monoclinic NdS$_{2}$ (space group P2$_{1}$/c) by r2SCAN -> stiffness matrix element C$_{11}$ 159 GPa, stiffness matrix element C$_{12}$ 57.9 GPa, stiffness matrix element C$_{13}$ 45.7 GPa, stiffness matrix element C$_{22}$ 129 GPa, stiffness matrix element C$_{23}$ 49.5 GPa, stiffness matrix element C$_{33}$ 133 GPa
hexagonal YThBeAl$_{2}$Si$_{3}$ (space group P6$_{3}$mc) by r2SCAN -> compression modulus 96 GPa
orthorhombic Bi$_{4}$O$_{4}$Se$_{3}$ (space group Amm2) by HSE06 + SOC -> Seebeck coefficient at zero doping and T = 600 K 204 μV/K, Seebeck coefficient at zero doping and T = 900 K 128 μV/K
Tl2Ba4Cu2HgO10 (space group I4/mmm) by HSE06 -> magnitude of the largest Cu magnetic moment within atomic spheres 0.65 μB